rVV10 run on La4Se3OAt4 [Cm] finished: unit cell volume (Z = 2) = 897.7 Å³
PET-OMat-S (machine-learned potential) run on RuNiGe4 [R-3m] finished: unit cell volume (hexagonal axes, 18 atoms) = 298.3 Å³, volume per atom = 16.57 Å³
r2SCAN+U run on Bi2CoO6 [P42/mnm] finished: unit cell volume (Z = 2) = 229.3 Å³
r2SCAN run on ZrIr8 [I4/mmm] finished: unit cell volume = 268.4 Å³, number of atoms in the cell = 18
rev-vdW-DF2 run on GeSc2S2Te2 [R3m] finished: unit cell volume (hexagonal axes) = 547.5 Å³, number of formula units Z = 3
HSE06 run on PtNiCu2 [Pmm2] finished: unit cell volume (Z = 1) = 51.58 Å³, volume per atom = 12.90 Å³
r2SCAN+rVV10 run on LaPtNiGa [R3m] finished: unit cell volume (hexagonal axes, 12 atoms) = 233.6 Å³
PBEsol run on Pb3(B3O7)(NO3) [Pnma] finished: unit cell volume = 924.1 Å³, number of formula units Z = 4